DFT-r2SCAN gives a (100)-oriented surface of orthorhombic Ca₂Au₂Cu (space group Immm) (8.4 Å thin film) an average nearest-neighbor distance ⟨dNN⟩ of 2.736 Å, a film thickness t from the outermost nuclear positions of 6.106 Å and a shortest interatomic distance d_min of 2.536 Å.
DFT-r2SCAN gives orthorhombic LiAlSe₂ (space group Pna2₁) an elastic stiffness C44 of 20.6 GPa, an elastic stiffness C55 of 15.7 GPa and an elastic stiffness C66 of 22.6 GPa.
r²SCAN+rVV10 gives C13H9FO3 (space group P-1) a mean atoms-in-molecules (AIM) charge on C of 0.23 e, a mean atoms-in-molecules (AIM) charge on H of 0.15 e, a mean atoms-in-molecules (AIM) charge on O of -1.23 e and a mean atoms-in-molecules (AIM) charge on F of -0.70 e.
DFT-r2SCAN gives orthorhombic K₃Na₃N₂O₈ (space group Pbcn) a calculated band gap Eg of 5.1 eV.